According to r2SCAN, Ga3Ti5 (P6_3/mcm) has a S_vib(50 K) of 13.6 J/(mol K), a S_vib(100 K) of 63.2 J/(mol K), a S_vib(200 K) of 160.8 J/(mol K), a S_vib(298 K) of 232.0 J/(mol K), a S_vib(600 K) of 364.8 J/(mol K) and a S_vib(1000 K) of 465.6 J/(mol K).

According to r2SCAN+rVV10, Sr4SnTe5 (I4) has a molar heat capacity at constant volume at 50 K of 143 J/(mol K), a molar heat capacity at constant volume at 100 K of 212 J/(mol K), a molar heat capacity at constant volume at 200 K of 239 J/(mol K), a molar heat capacity at constant volume at 298 K of 245 J/(mol K), a molar heat capacity at constant volume at 600 K of 248 J/(mol K) and a molar heat capacity at constant volume at 1000 K of 249 J/(mol K).

According to r2SCAN+rVV10, quasi-harmonic to first order, at constant pressure, with the electrons' part, if any, Ga12MgY4 (Im-3m) has a heat capacity at constant pressure at 300 K (r2SCAN) of 422 J/(mol K).

According to PBEsol+DMFT, Ta2CrIr (P4/mmm) (at 4 GPa) has a Sommerfeld parameter γ of 6.852 mJ/(mol K²).

According to r2SCAN, quasi-harmonic to first order, at constant pressure, with the electrons' part, if any, Cu9MgSn2 (P-4m2) has a heat capacity at constant pressure at 300 K (r2SCAN) of 301 J/(mol K).

According to r2SCAN, L21 Au2InZr has a S_vib(50 K) of 41.2 J/(mol K), a S_vib(100 K) of 90.8 J/(mol K), a S_vib(200 K) of 153.2 J/(mol K), a S_vib(298 K) of 192.0 J/(mol K), a S_vib(600 K) of 260.8 J/(mol K) and a S_vib(1000 K) of 311.6 J/(mol K).

According to r2SCAN, CuInSn4 (C2/c) has an energy above the convex hull of 164 meV atom⁻¹, an E_coh of 3.08 eV per atom, a N(E_F) of 0.41 per eV per atom, an unenhanced Sommerfeld coefficient γ of 5.82 mJ/(mol K²), a crystallographic density D_x of 7.28 g/cm^3 and a formation energy with SOC of 0.147 eV per atom.

According to r2SCAN, AuSn3Sr3 (C2/m) has an energy above the convex hull of 12 meV atom⁻¹, an E_coh of 3.45 eV per atom, a N(E_F) of 0.28 per eV per atom, an unenhanced Sommerfeld coefficient γ of 4.55 mJ/(mol K²), a crystallographic density D_x of 6.21 g/cm^3 and a formation energy with SOC of -0.797 eV per atom.

At the r2SCAN level, Fe5Ir6Rh (Cmmm) shows an energy above the convex hull of 39 meV atom⁻¹, an E_coh of 6.10 eV per atom, a N(E_F) of 0.53 per eV per atom, an unenhanced Sommerfeld coefficient γ of 15.1 mJ/(mol K²), a crystallographic density D_x of 15.79 g/cm^3 and a formation energy with SOC of -0.138 eV per atom.

At the PET-OMAD-S (machine-learned potential) level, SrZn2N2 (P-3m1) shows a lowest zone-center optical phonon frequency (negative if imaginary) of 131.0 cm^-1, a linear CTE α_avg (300 K) of 10.07 ppm/°C, a CTE perpendicular to c at 300 K of 9.555 ppm/°C, a linear thermal expansion coefficient parallel to the c axis at 300 K of 11.10 ppm/°C, a heat-capacity-weighted average of the mode Grüneisen parameters at 300 K of 1.344 and a Cp (300 K) of 108.60 J/(mol K).

According to r2SCAN, Ca4PdZn3 (Pmm2) has an energy above the convex hull of 6 meV atom⁻¹, an E_coh of 2.49 eV per atom, a N(E_F) of 0.66 per eV per atom, an unenhanced Sommerfeld coefficient γ of 12.48 mJ/(mol K²) and a crystallographic density D_x of 3.78 g/cm^3.

At the r2SCAN level, Cu3Ni2 (R-3m) shows an energy above the convex hull of 29 meV atom⁻¹, an E_coh of 4.17 eV per atom, a N(E_F) of 0.53 per eV per atom, an unenhanced Sommerfeld coefficient γ of 6.25 mJ/(mol K²) and a crystallographic density D_x of 9.33 g/cm^3.

According to HSE06, harmonic, BiMg2O4 (C2/m) has an upper-to-lower edge frequency ratio of the lowest phonon band gap (HSE06, 1 if no gap) of 1, a zero-point vibrational energy calculated with HSE06 of 61.4 meV atom⁻¹ and a S_vib (298 K, HSE06) of 140.0 J/(mol K).

At the r2SCAN+rVV10 level, CoGaLa2Sb (P4/mmm) shows an energy above the convex hull of 148 meV atom⁻¹, an E_coh of 4.59 eV per atom, a N(E_F) of 0.42 per eV per atom, an unenhanced Sommerfeld coefficient γ of 4.90 mJ/(mol K²), a crystallographic density D_x of 6.96 g/cm^3 and a formation energy with SOC of -0.735 eV per atom.

According to r2SCAN, cubic copper oxyselenite (Cu2O(SeO3)) has a molar heat capacity at constant volume at 50 K of 28.0 J/(mol K), a molar heat capacity at constant volume at 100 K of 64.4 J/(mol K), a molar heat capacity at constant volume at 200 K of 110.6 J/(mol K), a molar heat capacity at constant volume at 298 K of 135.8 J/(mol K), a molar heat capacity at constant volume at 600 K of 162.4 J/(mol K) and a molar heat capacity at constant volume at 1000 K of 170.1 J/(mol K).

According to r2SCAN, In4Pd2Tb5 (Pbam) has an energy above the convex hull of 0.0 meV atom⁻¹, a N(E_F) of 0.57 per eV per atom, an unenhanced Sommerfeld coefficient γ of 14.7 mJ/(mol K²), a crystallographic density D_x of 9.08 g/cm^3 and a M_tot (excl. 4f) of 0.26 μB per formula unit.